Calculated properties

* Li₃La (No. 221): PBE (remark: doubtful: the cell and its end members may not have kept one structure) energy of mixing from La and Li in the Fm-3m structure 275.3 meV/atom